Calculations on Ca4Cd4Si3Ge (space group I4mm) with DFT (PBEsol) yield a polycrystalline shear modulus in the Voigt-Reuss-Hill approximation of 35.19 GPa, an isotropic Young's modulus in the Voigt–Reuss–Hill (VRH) scheme of 87.37 GPa, a largest normal-mode wavenumber at the simulation cell's Brillouin-zone center of 254.1 cm-1, a mixing enthalpy with respect to P4/nmm CaCdGe and P4/nmm CaCdSi of 0.142 meV/atom, a Poisson's ratio (Hill) of 0.241 and an aggregate compressional wave velocity V_P of 4.687 km/s.
With r²SCAN+rVV10, we obtain for Ca2AsI(0001) (R-3m) covered by PbCl2(001) (Pnma) a W_sep of 0.372 J/m^2, a closest atomic contact across the interface of 3.02 Å and an interfacial dipole of -0.771 eV.
Calculations on MgMn3O7 (space group R-3, no. 148) with r²SCAN+U yield a magnetic moment on the manganese atom of 2.61 μ_B.
With DFT (PBEsol), we obtain for Rb3LuF6 (space group C2/m, no. 12) a mean atomic volume of 20.4 Å^3/atom.